DFT results

## monoclinic Pt2Cu3Zn8 (space group No. 12)
r2SCAN results
reflectance (450 nm): 49 %
reflectance (550 nm): 61 %
reflectance (633 nm): 70 %
reflectance (650 nm): 71 %

## Ba2ZrS4(001) on InP(110)
r2SCAN+rVV10 results
work of separation: 0.478 J/m²
shortest distance across: 2.61 Å
interface dipole: -1.51 eV